## PbZrV<sub>2</sub>O<sub>8</sub> (P-3m1)
DFT-r2SCAN results
hull distance: 32 meV atom⁻¹
cohesive energy: 6.03 eV/atom
mass per unit volume: 4.62 g/cm³
DFT+SOC formation energy: -2.615 eV/atom